First-principles data

formula, symmetry, theory, result
C10H8Cl2HgN2S2, C2/c, r2SCAN+rVV10, field gradient Vzz (N) -6.85 ×10²¹ V/m²; quadrupole coupling size (N) 3.38 MHz; highest NQR line (N) 2.67 MHz; field gradient Vzz (S) -24.8 ×10²¹ V/m²; field gradient's asymmetry (S) 0.80
rock-salt LaP, -, r2SCAN+rVV10, states at the Fermi level per eV per atom of its element (La 5d) 0.009; states at the Fermi level per eV per atom of its element (La 4f) 0.004; states at the Fermi level per eV per atom of its element (P 3p) 0.018
AlGa3Ca3, C2/m, r2SCAN meta-GGA, bulk modulus 47 GPa
Al4NbSc, F-43m, r2SCAN meta-GGA, elastic constant (C11) 269 GPa; elastic constant (C12) 48.7 GPa; elastic constant (C44) 99.3 GPa